Calculated properties

Compound  Space group  Method  Remark  Formation energy [eV per atom]  experiment
Er2Au2Sn  P42/mnm  r²SCAN  -  -0.9  -
La-Cu compound La3Cu  Cmcm  r²SCAN  -  -0.1  -
Ce(HCO2)3  R3m  r²SCAN+U  -  -1.6  -
manganese technetium nitride (Mn31TcN32)  I4/mmm  r²SCAN  -  -0.6  -
SrPt6Ga4  P-6m2  r²SCAN  -  -0.8  -
Ba-Sc-Pt-Ga compound BaScPt2Ga2  P-3m1  r²SCAN  -  -1.0  -
tungsten germanide (W2Ge)  P4/mmm  r²SCAN  -  0.1  -
wurtzite InN  P63mc  HSE06+D3  -  0.0  formation enthalpy = -0.104 eV/atom (298 K)
ordered LiIn0.5Ga0.5Te2  I-4  WC  doubtful: it includes the strain energy of another functional's geometry  -0.6  -
U2(PO4)3  Cc  r²SCAN+U  -  -3.0  -
lithium erbium selenide (LiErSe2)  R-3m  r²SCAN  -  -2.0  -
Fe-Co-Cd compound FeCo5Cd2  I4/mmm  BEEF-vdW  -  0.2  -
Cs-Rb-Al-Bi compound CsRb2AlBi2  Ibam  r²SCAN+rVV10  -  -0.4  -
sodium aluminum vanadium oxide (NaAlV3O8)  R-3m  r²SCAN+U  -  -2.4  -
NaHgN3O6  R3  LDA  doubtful: it includes the strain energy of another functional's geometry  -0.8  -
Mg-La-Nd-Ag compound Mg4La2NdAg4  Immm  r²SCAN  doubtful: it includes the strain energy of another functional's geometry  -0.1  -